Calculated properties

## cubic sodium magnesium fluoride
r2SCAN results
avg. Bader vol. (Na): 9.5 Å³
avg. Bader vol. (Mg): 4.2 Å³
avg. Bader vol. (F): 15.0 Å³